Calculated properties

## amorphous Si0.53Mg0.47O0.72N0.54
r2SCAN+rVV10 results
remark: a learned potential made the glass
cv (harmonic, 100 K): 0.245 J g⁻¹ K⁻¹
cv (harmonic, 150 K): 0.420 J g⁻¹ K⁻¹
cv (harmonic, 200 K): 0.569 J g⁻¹ K⁻¹
cv (harmonic, 250 K): 0.690 J g⁻¹ K⁻¹
cv (harmonic, 300 K): 0.787 J g⁻¹ K⁻¹
cv (harmonic, 400 K): 0.927 J g⁻¹ K⁻¹

## monoclinic Bi2(SO4)(TeO3)2 [C2/c, monoclinic], hole carriers
r2SCAN+SOC results
remark: The holes are so heavy that they may hop rather than move in bands, which the calculation assumes
thermoelectric power at 600 K and a carrier density of 1e+18 cm⁻³: 808 μV K⁻¹
thermoelectric power at 600 K and a carrier density of 1e+19 cm⁻³: 610 μV K⁻¹
thermoelectric power at 600 K and a carrier density of 1e+20 cm⁻³: 412 μV K⁻¹
thermoelectric power at 600 K and a carrier density of 1e+21 cm⁻³: 222 μV K⁻¹

## monoclinic Sb2AsSe2 [C2/m, monoclinic]
r2SCAN+rVV10 results
46 component of the elastic stiffness tensor in Voigt notation: 2.2 GPa

## YCu2ZnGa [Imm2]
r2SCAN meta-GGA results
remark: metallic, and in good metals electrons carry most of the heat
Pugh's ratio B/G: 5.88
longitudinal sound velocity vL: 4.15 km/s
speed of sound (transverse waves): 1.54 km/s
Debye sound velocity vD: 1.75 km/s
Debye temperature θD: 204 K
minimum lattice thermal conductivity: 0.61 W/m·K

## tetragonal NaBaSb [P4/nmm, tetragonal]
DFT-LDA results
average volume per atom: 33.0 Å³ per atom

## monoclinic BaNi2S4 [P21/m, monoclinic], at 300 kelvin
r2SCAN meta-GGA results
median mean free path (MFP) of heat-conducting phonons: 42 nm
median speed of heat-carrying phonons: 2.2 km/s
median lifetime of heat-carrying phonons: 17 ps

## orthorhombic Cu2C3N3H3I2 [Cmc21, orthorhombic], hole carriers
r2SCAN+SOC results
remark: The undoped crystal's own electrons and holes change the coefficient by 10 μV/K or more up to 10¹⁹ per cm³ at 900 K, and the second set's often at heavier doping and lower temperature too. Those values hang on the gap, and on giving electrons and holes the same relaxation time. r2SCAN usually makes a gap too narrow. HSE06 gives these bands a gap of 2.00 eV
thermoelectric power at 900 K and a carrier density of 1e+18 cm⁻³: 459 μV K⁻¹
thermoelectric power at 900 K and a carrier density of 1e+19 cm⁻³: 554 μV K⁻¹
thermoelectric power at 900 K and a carrier density of 1e+20 cm⁻³: 369 μV K⁻¹
thermoelectric power at 900 K and a carrier density of 1e+21 cm⁻³: 176 μV K⁻¹

## Ta4Nb4W [I4/mmm]
r2SCAN meta-GGA results
Ta 5d PDOS per atom integrated over occupied states: 3.9
normalized first moment of the occupied Ta 5d projected density of states about EF: -1.81 eV
Nb 4d PDOS per atom integrated over occupied states: 4.3
normalized first moment of the occupied Nb 4d projected density of states about EF: -1.67 eV
W 5d PDOS per atom integrated over occupied states: 5.0
normalized first moment of the occupied W 5d projected density of states about EF: -2.02 eV